Computed values

Compound & Symmetry & System & Method & Remark & Result \\
\hline
K2RuF2Cl4 & C2/m, no. 12 & neutral Vac_Ru defect, 36-atom supercell, referenced to the pure elements & DFT-HSE06 & doubtful: it includes the strain energy of another functional's geometry & defect formation energy 9.31 eV \\
Sm(BH4)3 & Fm-3c, no. 226 & - & r²SCAN shifted to the HSE06 gap & 4f levels left out & refractive index at long wavelengths 1.61; electronic permittivity 2.60; refractive index at 589 nm 1.64; Abbe number 34; onset of direct absorption at 1 per μm 5.82 eV; computed onset above band gap 0.00 eV \\
3R-GaSe & - & - & r²SCAN with the gap of HSE06, with independent particles & - & highest principal long-wave refractive index 2.71; energy of the single oscillator that stands for its dispersion 5.6 eV \\
MgBe2Te3 & Cc, no. 9 & at a temperature of 300 K & r²SCAN+rVV10 & - & lattice thermal conductivity 15 W/(m K); isotopically pure lattice thermal conductivity 18 W/(m K); lattice thermal conductivity in 100 nm grains 6.9 W/(m K); lattice thermal diffusivity 11 mm²/s; isochoric heat capacity 1.41 MJ/(m³ K); heat capacity weighted anharmonic linewidth percent of frequency 0.53 \\
monoclinic Y2Si2O7(010) on top of orthorhombic GeS(100) & - & - & r²SCAN+rVV10 with HSE06 band edges & - & valence offset (film less substrate) -3.14 eV; conduction offset (film less substrate) 1.78 eV \\
PuPt4Au & F-43m & - & DFT-r2SCAN & - & states at the Fermi level 0.78 per eV per atom \\
Na3Tm2InSe6 & C2/m, no. 12 & - & r²SCAN+rVV10 & - & energy of formation -1.65 eV per atom \\
Sr2ZnGa3Al4 & P-4m2, no. 115 & - & DFT-r2SCAN & - & reflectance (450 nm) 61 %; reflectance (550 nm) 57 %; reflectance (633 nm) 55 %; reflectance (650 nm) 55 % \\